Computed values

We ran r²SCAN+rVV10 on monoclinic C34H22S4 in C2/m and found that its Vzz at the S nucleus is 17.7 ×10²¹ V/m², its (Vxx − Vyy)/Vzz at the S site is 0.77, its unsigned quadrupole coupling constant (QCC) of S is 29.8 MHz and its highest nuclear quadrupole resonance frequency of sulfur is 16.3 MHz.
We ran r2SCAN on TbRe2SiC in Cmcm and found that its Vzz at the C nucleus is -3.73 ×10²¹ V/m² and its (Vxx − Vyy)/Vzz at the C site is 0.34.
We ran r2SCAN on monoclinic O6Re2Sc in P21/c and found that its Vzz at the Sc nucleus is 4.59 ×10²¹ V/m², its (Vxx − Vyy)/Vzz at the Sc site is 0.39, its unsigned quadrupole coupling constant (QCC) of Sc is 24.4 MHz, its highest nuclear quadrupole resonance frequency of scandium is 5.16 MHz, its Vzz at the Re nucleus is -9.67 ×10²¹ V/m² and its (Vxx − Vyy)/Vzz at the Re site is 0.45.
When orthorhombic Co2Ge3Y3 in Cmcm is calculated with r2SCAN, the Vzz at the Co nucleus is -5.75 ×10²¹ V/m², the (Vxx − Vyy)/Vzz at the Co site is 0.89, the unsigned quadrupole coupling constant (QCC) of Co is 58.4 MHz and the highest nuclear quadrupole resonance frequency of cobalt is 11.5 MHz.